Computed values

Task: estimate the r²SCAN result for ScTi₂Ir₉ in P4/mmm, #123.
Answer: Sc 3d PDOS at E_F (states/eV/Sc atom) 0.47, Ti 3d PDOS at E_F (states/eV/Ti atom) 0.67 and Ir 5d PDOS at E_F (states/eV/Ir atom) 0.79

Task: estimate the HSE result for K₃AgMg₄(AsO₄)₄·4H₂O in P1, #1.
Answer: theoretical bandgap 4.6 eV

Task: estimate the r²SCAN+rVV10 result for La₂PdPtSb₂ in P3m1, #156.
Answer: ratio of absorption cross-section to particle volume for a small sphere suspended in water at wavelengths of 400 to 700 nm 15 μm²/μm³ and ratio of absorption cross-section to particle volume for a small sphere suspended in water at wavelengths of 700 to 1350 nm 2.4 μm²/μm³

Task: estimate the r²SCAN+rVV10 with HSE06 band edges result for F4̄3m AlSb(110) grown on P2₁/m HfSe₃(001).
Answer: hole barrier from the film into the substrate 0.313 eV and electron barrier from the substrate into the film 1.04 eV